Calculated properties

1. monoclinic ScAlO$_{3}$ in P2$_{1}$/m: MACE-MPA-0 (machine-learned potential) (remark: without LO-TO splitting) highest-frequency Γ mode without LO–TO splitting 743 1/cm
2. Cd4Hg2S4TeSe in P1, +4.5% biaxial strain in the (001) plane, other dimensions held: DFT-PBEsol (remark: without LO-TO splitting) highest-frequency Γ mode without LO–TO splitting 250 1/cm
3. D03 Fe3Ga in Fm-3m: DFT-PBEsol (remark: doubtful; without LO-TO splitting) highest-frequency Γ mode without LO–TO splitting 286 1/cm
4. CrB-type NiB: DFT-r2SCAN (remark: without LO-TO splitting) highest-frequency Γ mode without LO–TO splitting 796 1/cm
5. tetragonal VPd$_{2}$Au in P4/mmm: SevenNet-0 (machine-learned potential) (remark: without LO-TO splitting) highest-frequency Γ mode without LO–TO splitting 229 1/cm
6. rhombohedral GaAl$_{3}$BAs$_{5}$ in R3m, +0.75% biaxial strain in the (0001) plane: DFT-HSE06 (remark: without LO-TO splitting) highest-frequency Γ mode without LO–TO splitting 647 1/cm
7. orthorhombic Pb$_{4}$CdTe$_{5}$ in Immm: DFT-PBEsol (remark: without LO-TO splitting) highest-frequency Γ mode without LO–TO splitting 117 1/cm
8. monoclinic LaHTeSe in Pm: r²SCAN+D3(BJ) (remark: without LO-TO splitting) highest-frequency Γ mode without LO–TO splitting 2345 1/cm